YMn2Al2C (P4/mmm) / r²SCAN / convex hull distance ΔE_hull: 101 meV per atom / atomization energy per atom: 4.52 eV/atom / density of states at the Fermi energy: 0.36 per eV per atom / bare Sommerfeld coefficient: 5.16 mJ/(mol K²) / theoretical density: 4.81 g/cc
TiAl₃Co₄ (Im3̄m) / PBEsol+DMFT / electronic specific heat coefficient Cel/T: 14.304 mJ/(mol K²)
Y₄BiPSe₂ (P2/m) / r2SCAN+rVV10 / convex hull distance ΔE_hull: 63 meV per atom / atomization energy per atom: 5.39 eV/atom / density of states at the Fermi energy: 0.38 per eV per atom / bare Sommerfeld coefficient: 7.20 mJ/(mol K²) / theoretical density: 6.18 g/cc / SOC-corrected formation energy: -1.772 eV/atom
amorphous Al71Mg29 oxide / r2SCAN+rVV10 (remark: a learned potential made the glass) / phonon entropy at 300 K: 1.66 k_B per atom / zero-point vibrational energy: 86.9 meV per atom
CaAl₂C₂ (P3̄m1) / PET-OMAD-S (machine-learned potential) / S_298.15: 75.00 J/(mol K)
Zn₂NiTi₃O₉ (P3̄) / harmonic phonons (r2SCAN, with PBEsol+U's Born charges) / upper-to-lower edge frequency ratio of the lowest phonon band gap (r2SCAN, 1 if no gap): 1 / zero-point vibrational energy (ZPVE) from the r2SCAN meta-GGA: 68.1 meV per atom / vibrational entropy S_vib at 298 K (r2SCAN): 266 J/(mol K) / harmonic heat capacity CV at 298 K (r2SCAN): 285 J/(mol K) / volumetric lattice heat capacity CV/V at 298 K from r2SCAN harmonic phonons: 3.09 MJ/(m³·K)
Zr₂TaRu₅B₂ (P4/mbm) / r²SCAN / convex hull distance ΔE_hull: 0.0 meV per atom / atomization energy per atom: 7.04 eV/atom / density of states at the Fermi energy: 0.26 per eV per atom / bare Sommerfeld coefficient: 6.2 mJ/(mol K²) / theoretical density: 10.71 g/cc / SOC-corrected formation energy: -0.725 eV/atom
Mg4Ga (Imma) / r²SCAN / convex hull distance ΔE_hull: 109 meV per atom / atomization energy per atom: 1.93 eV/atom / density of states at the Fermi energy: 0.34 per eV per atom / bare Sommerfeld coefficient: 4.05 mJ/(mol K²) / theoretical density: 2.67 g/cc